First-principles data

KLi₂Ag₃S₃ (P6₃/mcm, #193) / r2SCAN+rVV10 / volume of the conventional unit cell (18 atoms): 377.1 Å³ / volume per atom: 20.95 Å³
paraelectric LiNbO₃ (R-3c, #167) / DFT (r2SCAN) / volume of the unit cell (hexagonal axes): 318.6 Å³ / number of formula units Z: 6 / volume per atom: 10.62 Å³